First-principles data

intermetallic LaNiRhGa (space group R3m) was studied in r2SCAN, where its permittivity at 633 nm (ε1) equals 0.65 and its permittivity at 633 nm (ε2) equals 23.
Ti2SbN (space group P63/mmc) was studied in r2SCAN, where its permittivity at 633 nm (ε1) equals -4.0 and its permittivity at 633 nm (ε2) equals 19.
Within r2SCAN, intermetallic VRh3Zn2 (space group P4/mmm) is found to have a permittivity at 633 nm (ε1) of 7.9 and a permittivity at 633 nm (ε2) of 29.
Within r2SCAN, LiHg3 (space group P63/mmc) is found to have a permittivity at 633 nm (ε1) of -18 and a permittivity at 633 nm (ε2) of 29.
intermetallic Ni3In2Sn (space group P6/mmm) was studied in r2SCAN, where its permittivity at 633 nm (ε1) equals -6.6 and its permittivity at 633 nm (ε2) equals 13.
Within r2SCAN, intermetallic Y2Mg3Ag4 (space group P-3m1) is found to have a permittivity at 633 nm (ε1) of -9.8 and a permittivity at 633 nm (ε2) of 10.
intermetallic Ti3Cu2 (space group I4/mmm) was studied in r2SCAN, where its permittivity at 633 nm (ε1) equals 0.41 and its permittivity at 633 nm (ε2) equals 27.
intermetallic Ni5AuZn6 (space group Cmmm) was studied in r2SCAN, where its permittivity at 633 nm (ε1) equals -6.9 and its permittivity at 633 nm (ε2) equals 14.
titanium niobium vanadium boride (Ti2NbV2B6) (space group Cmmm) was studied in r2SCAN, where its permittivity at 633 nm (ε1) equals 3.9 and its permittivity at 633 nm (ε2) equals 22.
Pd6Sn2Te (space group P-62m) was studied in r2SCAN, where its permittivity at 633 nm (ε1) equals -5.8 and its permittivity at 633 nm (ε2) equals 15.
intermetallic Mg8RhAu2 (space group C2/m) was studied in r2SCAN, where its permittivity at 633 nm (ε1) equals -9.0 and its permittivity at 633 nm (ε2) equals 15.
Y3Ir7B2 (space group R-3m) was studied in r2SCAN, where its permittivity at 633 nm (ε1) equals -4.1 and its permittivity at 633 nm (ε2) equals 30.
zirconium rhodium nitride (Zr4RhN2) (space group Cmcm) was studied in r2SCAN, where its permittivity at 633 nm (ε1) equals -1.8 and its permittivity at 633 nm (ε2) equals 15.
Within r2SCAN, intermetallic Sr2RhPt3Sn4 (space group P-4m2) is found to have a permittivity at 633 nm (ε1) of -9.5 and a permittivity at 633 nm (ε2) of 13.
intermetallic YPt3Ga2 (space group P6/mmm) was studied in r2SCAN, where its permittivity at 633 nm (ε1) equals -0.51 and its permittivity at 633 nm (ε2) equals 12.
Within r2SCAN, intermetallic Hf2RuAu3 (space group P4mm) is found to have a permittivity at 633 nm (ε1) of 16 and a permittivity at 633 nm (ε2) of 15.
Within r2SCAN, magnesium nickel gallium germanide (Mg3NiGa3Ge2) (space group P-62m) is found to have a permittivity at 633 nm (ε1) of 6.0 and a permittivity at 633 nm (ε2) of 40.
Within r2SCAN, intermetallic NdCu4Ag (space group F-43m) is found to have a permittivity at 633 nm (ε1) of -4.1 and a permittivity at 633 nm (ε2) of 20.
Ba2CaLaS4 (space group P2/m) was studied in r2SCAN+rVV10, where its permittivity at 633 nm (ε1) equals 2.5 and its permittivity at 633 nm (ε2) equals 0.71.
intermetallic ScZrPd2 (space group Cmcm) was studied in r2SCAN, where its permittivity at 633 nm (ε1) equals -5.9 and its permittivity at 633 nm (ε2) equals 13.
intermetallic Mn2NiAl (space group I-4m2) was studied in r2SCAN, where its permittivity at 633 nm (ε1) equals 6.3 and its permittivity at 633 nm (ε2) equals 22.
intermetallic Sc5ZrPt6 (space group Immm) was studied in r2SCAN, where its permittivity at 633 nm (ε1) equals -6.2 and its permittivity at 633 nm (ε2) equals 7.9.
Within r2SCAN, SrPtIn2 (space group Cmcm) is found to have a permittivity at 633 nm (ε1) of -1.5 and a permittivity at 633 nm (ε2) of 15.
barium vanadium oxide (Ba2V2O5) (space group P4/mmm) was studied in r2SCAN+U, where its permittivity at 633 nm (ε1) equals 4.4 and its permittivity at 633 nm (ε2) equals 0.54.